Simulation summary

MnAu$_2$Zn (Fm-3m) by r2SCAN+rVV10 → volume 15.8 Å³ per atom
Ru$_7$Rh (P-6m2) by r2SCAN → volume 13.5 Å³ per atom
RbTlPdF$_3$Br (Pm) by r2SCAN → volume 22.4 Å³ per atom
Zr$_2$TiZn$_5$ (I4/mmm) by r2SCAN → volume 16.3 Å³ per atom
GaICl (C2/m) by r2SCAN+rVV10 → volume 33.9 Å³ per atom
CuGaSnS4 (I-4) by HSE06 → volume 22.0 Å³ per atom
C₆H₁₂AgN₂O₈ (P1̄, No. 2) by rVV10 → volume 9.2 Å³ per atom
CeNi4Si (Cmmm) by r2SCAN → volume 13.5 Å³ per atom